We ran r²SCAN on tetragonal Cs2OsCl5Br [No. 107] (remark: other calculations of this phase find no net moment) and found that its net magnetic moment is 2.00 μB per formula unit.
When rhombohedral MnFe3Co8Ga4 [No. 166] is calculated with r²SCAN, the net magnetic moment is 20.10 μB per formula unit.
When orthorhombic NiRh2Pt5 [No. 69] is calculated with r²SCAN, the net magnetic moment is 5.08 μB per formula unit.
When monoclinic MgV3(P2O7)2 [No. 14] is calculated with r²SCAN+U, the net magnetic moment is 0.00 μB per formula unit.